- Zn2VO4 (space group Imma): r2SCAN+U max. atomic-sphere spin moment ms 0.80 μ_B, energy difference E_non-AM − EAM between the most stable non-altermagnetic and altermagnetic orders -0.7 meV per magnetic atom
- Gd2HfS5 (space group #62): r2SCAN max. atomic-sphere spin moment ms 6.99 μ_B, energy difference E_non-AM − EAM between the most stable non-altermagnetic and altermagnetic orders -1.4 meV per magnetic atom